the titanium tantalum selenide TiTaSe4 (P2/m, no. 10) was studied in r2SCAN+rVV10, where its exfoliation energy equals 20.6 meV/Å², its exfoliation energy equals 73 meV/atom, its exfoliation energy from a better stacking equals 22.7 meV/Å², its layer states at Fermi level equals 0.37 per eV per atom and its layer work function equals 5.07 eV.